First-principles data

Compound; Space group; Method; Result
hematophanite (Fe3Pb4O8Cl); -; r2SCAN + SOC; "magnetic anisotropy constant -1.06 MJ/m³; magnetic anisotropy energy -0.52 meV per magnetic atom"
CsSrMnBr5; C2/c; r2SCAN + SOC; "magnetic anisotropy constant 0.028 MJ/m³; magnetic anisotropy energy 0.055 meV per magnetic atom; spin magnetisation 0.19 T"
orthorhombic SnCu6Mn; Amm2, orthorhombic; r2SCAN + SOC; "magnetic anisotropy constant 0.096 MJ/m³; magnetic anisotropy energy 0.063 meV per magnetic atom"
tetragonal Al2Ir2CoMnZr2; P-4m2, tetragonal; r2SCAN + SOC; "magnetic anisotropy constant -4.18 MJ/m³; magnetic anisotropy energy -1.6 meV per magnetic atom; spin magnetisation 0.19 T"
tetragonal Mn2SrP2; I4/mmm, tetragonal; r2SCAN + SOC; "magnetic anisotropy constant 0.43 MJ/m³; magnetic anisotropy energy 0.13 meV per magnetic atom"
orthorhombic CrWP2; Pmc21, orthorhombic; r2SCAN + SOC; "magnetic anisotropy constant 1.24 MJ/m³; magnetic anisotropy energy 0.42 meV per magnetic atom"
hexagonal Ir6CrV; P-6m2, hexagonal; r2SCAN + SOC; "magnetic anisotropy constant 3.67 MJ/m³; magnetic anisotropy energy 2.5 meV per magnetic atom"
monoclinic ScMnNa2Se4; P2/m, monoclinic; r2SCAN + SOC; "magnetic anisotropy constant 0.63 MJ/m³; magnetic anisotropy energy 0.70 meV per magnetic atom; magnetic anisotropy field 6.0 T; magnetic hardness parameter 3.40; bound on the energy product 14 kJ/m³; spin magnetisation 0.26 T"
C5H9Br4FeN2; P21; r2SCAN + SOC; "magnetic anisotropy constant 0.047 MJ/m³; magnetic anisotropy energy 0.089 meV per magnetic atom"
tetragonal IrRhVMg; P4mm, tetragonal; r2SCAN + SOC; "magnetic anisotropy constant 1.01 MJ/m³; magnetic anisotropy energy 0.36 meV per magnetic atom; spin magnetisation 0.20 T"
trigonal Mo2FeRbO8; P-3, trigonal; r2SCAN + SOC; "magnetic anisotropy constant -0.17 MJ/m³; magnetic anisotropy energy -0.22 meV per magnetic atom"
tetragonal FeLaB; P4/nmm, tetragonal; r2SCAN + SOC; "magnetic anisotropy constant 0.91 MJ/m³; magnetic anisotropy energy 0.31 meV per magnetic atom"
triclinic FeSeCl7; P1, triclinic; r2SCAN + SOC; "magnetic anisotropy constant 0.040 MJ/m³; magnetic anisotropy energy 0.060 meV per magnetic atom"
tetragonal Pd3CoTi4; P4/mmm, tetragonal; r2SCAN + SOC; "magnetic anisotropy constant 0.069 MJ/m³; magnetic anisotropy energy 0.017 meV per magnetic atom; spin magnetisation 0.09 T"
Cu3Mn3Se8; R-3m; r2SCAN + SOC; "magnetic anisotropy constant 0.27 MJ/m³; magnetic anisotropy energy 0.16 meV per magnetic atom; magnetic anisotropy field 1.8 T; magnetic hardness parameter 1.56; bound on the energy product 28 kJ/m³; spin magnetisation 0.38 T"
tetragonal InCrSc2C; P4/mmm, tetragonal; r2SCAN + SOC; "magnetic anisotropy constant -0.77 MJ/m³; magnetic anisotropy energy -0.41 meV per magnetic atom"